First-principles data

Cs2ZnF4 [I4/mmm] by LDA (remark: doubtful: it includes the strain energy of another functional's geometry) -> formation energy from the elements -2.79 eV per atom
CaZnO2 [P-4m2] by r2SCAN -> formation energy from the elements -2.27 eV per atom